r2SCAN meta-GGA predicts that HgCd3O4 (space group Pmn21, No. 31) has a shear modulus of 11.5 GPa, a Young's modulus of 33.2 GPa, a Poisson ratio of 0.44, a density of 7.53 g/cm³, a hydrostatic bulk modulus of 84.8 GPa and a universal anisotropy index of 0.73.
r2SCAN meta-GGA predicts that potassium graphite (space group Fddd, No. 70) has a shear modulus of 79 GPa and a Young's modulus of 191 GPa.
r2SCAN meta-GGA gives Sr3Pd2Al4 (space group C2/m, No. 12) a shear modulus of 21.9 GPa, a Young's modulus of 57.1 GPa, a Poisson ratio of 0.30, a density of 4.22 g/cm³, a hydrostatic bulk modulus of 48.0 GPa and a universal anisotropy index of 0.22.
r2SCAN meta-GGA gives Mg7Bi (space group Fm-3m, No. 225) a shear modulus of 20.7 GPa, a Young's modulus of 53.2 GPa, a Poisson ratio of 0.29, a density of 3.36 g/cm³, a hydrostatic bulk modulus of 41.6 GPa and a universal anisotropy index of 0.05.
r2SCAN meta-GGA predicts that TiGe (space group Fm-3m, No. 225) has a shear modulus of 38 GPa and a Young's modulus of 102 GPa.
r²SCAN+U predicts that Ba2MoF7 (space group P1, No. 1) has a shear modulus of 21.7 GPa, a Young's modulus of 57.6 GPa, a Poisson ratio of 0.33, a density of 5.16 g/cm³, a hydrostatic bulk modulus of 54.0 GPa and a universal anisotropy index of 0.96.
r²SCAN+rVV10 gives NaTi5O4 (space group P-3m1) a shear modulus of 122 GPa and a Young's modulus of 298 GPa.
r2SCAN meta-GGA predicts that AgHgS (space group P21/c, No. 14) has a shear modulus of 6 GPa and a Young's modulus of 17 GPa.